Task: estimate the hybrid DFT (HSE06) result for F on Te's site in Cu2InAlTe4 in I-4 (remark: further charges may be stable).
Answer: transition level (1+/1-) above Ev 0.62 eV and transition level (1+/1-) below Ec 0.93 eV